DFT results

With DFT-r2SCAN, we obtain for Pd2CuIn4 (R-3m) a shortest Pd–Cu distance of 2.57 Å, a shortest Pd–In distance of 2.70 Å and a shortest Cu–In distance of 2.77 Å.

With DFT-r2SCAN, we obtain for Yb2IrIn8 (P4/mmm) a shortest Ir–In distance of 2.75 Å, a shortest In–In bond length of 3.00 Å and a shortest Yb–In distance of 3.20 Å.

With DFT-r2SCAN, we obtain for BaSrZn (I4mm) a shortest Sr–Zn distance of 3.37 Å and a shortest Ba–Zn distance of 3.50 Å.

Calculations on LaPuS3 (Pnma) with DFT-r2SCAN yield a shortest Pu–S distance of 2.82 Å and a shortest La–S distance of 2.87 Å.

Calculations on HfTiN (P3m1) with DFT-r2SCAN yield a shortest Ti–N distance of 2.13 Å and a shortest Hf–N distance of 2.23 Å.

With r2SCAN+rVV10, we obtain for Rb2CuMoSe4 (Fddd) a shortest Mo–Se distance of 2.38 Å, a shortest Cu–Se distance of 2.42 Å and a shortest Rb–Se distance of 3.51 Å.

With r2SCAN+rVV10, we obtain for MgHg3Se4 (I-42m) a shortest Mg–Se distance of 2.57 Å and a shortest Hg–Se distance of 2.66 Å.

With DFT-r2SCAN, we obtain for EuNiSbH (P3m1) a shortest Ni–H distance of 1.54 Å, a shortest Eu–H distance of 2.51 Å and a shortest Ni–Sb distance of 2.51 Å.

Calculations on TaV2Te6 (C2/m) with r2SCAN+rVV10 yield a shortest V–Te distance of 2.69 Å and a shortest Ta–Te distance of 2.78 Å.

Calculations on ScZrPdZn (P4mm) with DFT-r2SCAN yield a shortest Sc–Pd distance of 2.85 Å, a shortest Sc–Zn distance of 2.87 Å and a shortest Zr–Zn distance of 2.88 Å.

Calculations on Fr5PdO2Se (P4/mmm) with r2SCAN+rVV10 yield a shortest Pd–O distance of 1.93 Å, a shortest Fr–O distance of 2.98 Å and a shortest Fr–Se distance of 3.95 Å.

Calculations on Sc3Rh2Ga4 (C2/m) with DFT-r2SCAN yield a shortest Rh–Ga distance of 2.50 Å and a shortest Sc–Ga distance of 2.83 Å.

With r2SCAN+rVV10, we obtain for C2H4Ba2F2O6S2 (P2_1/c) a shortest H–C distance of 1.09 Å, a shortest O–S distance of 1.46 Å and a shortest Ba–F distance of 2.63 Å.

Calculations on Ba6PdS5 (C2/m) with r2SCAN+rVV10 yield a shortest Ba–S distance of 3.18 Å and a shortest Ba–Pd distance of 3.22 Å.

Calculations on La6Sc2Mg (C2/m) with DFT-r2SCAN yield a shortest La–Sc distance of 3.47 Å, a shortest La–La bond length of 3.48 Å and a shortest La–Mg distance of 3.56 Å.

With r2SCAN+rVV10, we obtain for NaPaSe2S (Cmcm) a shortest Pa–S distance of 2.64 Å, a shortest Pa–Se distance of 2.77 Å and a shortest Na–S distance of 2.86 Å.

Calculations on CsThS2F (P21/m) with r2SCAN+rVV10 yield a shortest Th–F distance of 2.17 Å, a shortest Th–S distance of 2.75 Å and a shortest Cs–F distance of 2.92 Å.

With r2SCAN+rVV10, we obtain for Na3Tl3SnI8 (R-3m) a shortest Na–I distance of 3.20 Å, a shortest Sn–I distance of 3.21 Å and a shortest Tl–I distance of 3.47 Å.

With DFT-r2SCAN, we obtain for Zn5Ga4Al2 (C2/m) a shortest Ga–Ga bond length of 2.53 Å, a shortest Zn–Zn bond length of 2.60 Å, a shortest Zn–Ga distance of 2.62 Å and a shortest Ga–Al distance of 2.71 Å.

With DFT-r2SCAN, we obtain for SrRuO4F (C2/m) a shortest Ru–O distance of 1.70 Å, a shortest Ru–F distance of 2.34 Å and a shortest Sr–F distance of 2.37 Å.

With DFT-r2SCAN, we obtain for Ti2NiAs2 (P6_3/mmc) a shortest Ni–As distance of 2.22 Å and a shortest Ti–As distance of 2.58 Å.

With DFT-r2SCAN, we obtain for Pd2CuAg5 (Pbam) a shortest Pd–Cu distance of 2.75 Å, a shortest Pd–Ag distance of 2.77 Å and a shortest Ag–Ag bond length of 2.79 Å.

With r2SCAN+rVV10, we obtain for BaYAgTe2Se (C2/m) a shortest Ag–Se distance of 2.68 Å, a shortest Ag–Te distance of 2.75 Å, a shortest Y–Se distance of 2.95 Å, a shortest Y–Te distance of 3.09 Å and a shortest Ba–Se distance of 3.39 Å.

With DFT-r2SCAN, we obtain for CoAgSn4 (C2/c) a shortest Co–Sn distance of 2.62 Å and a shortest Ag–Sn distance of 2.84 Å.